Calculated properties

formula & symmetry & theory & volume [Å³ per atom] \\
\hline
hexagonal Ga2CS & P63/mmc & PET-OMat-S (machine-learned potential) & 13.5 \\